According to GGA-PBEsol, Sc4C2SbTe (P-6m2) (remark: doubtful) has a phonon-induced electrical resistivity in the c direction at 300 K of 414.7 μΩ cm.